DFT results

intermetallic SrNiIn4 in Cmcm, orthorhombic by r²SCAN → single-crystal elastic constant C11 103 GPa, single-crystal elastic constant C12 29.6 GPa, single-crystal elastic constant C13 48.4 GPa, single-crystal elastic constant C22 93.9 GPa, single-crystal elastic constant C23 36.0 GPa, single-crystal elastic constant C33 83.3 GPa